Simulation summary

With DFT-r2SCAN, we obtain for OsGe (No. 198) a unit cell volume (8 atoms) of 118.2 Å³.
With DFT-r2SCAN, we obtain for Th₂SnPo (No. 166) a cell volume (hexagonal axes) of 408.4 Å³ and a number of formula units Z of 3.
With DFT-r2SCAN, we obtain for Zr7Bi (Fm-3m) a conventional cell volume of 739.5 Å³, a number of formula units Z of 4 and a volume per atom of 23.11 Å³.
Calculations on TiOF₂ (titanium oxyfluoride) (No. 9) with r²SCAN+rVV10 yield a unit cell volume (Z = 4) of 197.3 Å³.
Calculations on Y₄PtSe₂S (No. 10) with DFT-r2SCAN yield a unit-cell volume (8 atoms) of 190.0 Å³ and a volume per atom of 23.75 Å³.
Calculations on zinc-blende ZnSe (F-43m) with DFT-r2SCAN yield a volume of the conventional unit cell (Z = 4) of 181.9 Å³.
Calculations on CaZrGa₂Si₂ (No. 44) with DFT-PBE yield a unit-cell volume of 229.1 Å³ and a number of atoms in the cell of 12.
Calculations on Si₆Ge₅C (No. 157) with DFT-r2SCAN yield a cell volume of 227.5 Å³, a number of formula units Z of 1 and a volume per atom of 18.96 Å³.
Calculations on Sr2TiRuO6 (P4/mmm) with DFT-PBE yield a volume of the unit cell of 122.7 Å³ and a number of formula units Z of 1.
Calculations on AgBiTe₂ (silver bismuth telluride) (No. 160) with optPBE-vdW yield a unit-cell volume (hexagonal axes) of 468.8 Å³ and a number of formula units Z of 3.
With DFT-PBE, we obtain for Cu5Sn3 (P-6m2) a volume of the conventional unit cell of 139.3 Å³ and a number of atoms in the cell of 8.
With DFT-r2SCAN, we obtain for SnSi7 (R3) a unit cell volume (hexagonal axes) of 473.2 Å³ and a number of formula units Z of 3.
Calculations on SnGe (No. 186) with GFN1-xTB (tight binding) yield a unit cell volume of 113.1 Å³ and a number of atoms in the cell of 4.
Calculations on Gd₃Os₂O₁₀ (No. 2) with DFT-r2SCAN yield a unit cell volume (15 atoms) of 183.0 Å³.
With rSCAN, we obtain for RuMoN₂ (No. 164) a unit cell volume of 39.31 Å³ and a number of formula units Z of 1.
Calculations on Zr6MoW3 (Amm2) with r²SCAN+D3(BJ) yield a unit cell volume of 388.7 Å³ and a number of formula units Z of 2.
With DFT-HSE06, we obtain for Fr₉SbP₂ (No. 71) a volume of the unit cell of 1160 Å³ and a number of atoms in the cell of 24.
Calculations on Mg₂Hg (No. 62) with DFT-r2SCAN yield a unit cell volume (12 atoms) of 250.8 Å³.
With DFT-r2SCAN, we obtain for LaRhGa₂ (No. 11) a cell volume (8 atoms) of 160.6 Å³.
Calculations on Ta₃NbS₈ (No. 166) with r²SCAN+D3(BJ) yield a cell volume (hexagonal axes) of 713.1 Å³ and a number of formula units Z of 3.
With DFT-r2SCAN, we obtain for PdRuO₄ (No. 65) a volume of the unit cell (12 atoms) of 127.7 Å³.
With DFT-r2SCAN, we obtain for Lu₂IBr₅ (No. 160) a unit cell volume (hexagonal axes) of 3583 Å³ and a number of formula units Z of 9.
Calculations on In₂SbAsS₆ (No. 31) with DFT-r2SCAN yield a conventional cell volume (Z = 2) of 492.6 Å³ and a volume per atom of 24.63 Å³.
With DFT (LDA), we obtain for rhombohedral perovskite potassium niobate a volume of the conventional unit cell (hexagonal axes, 15 atoms) of 186.8 Å³.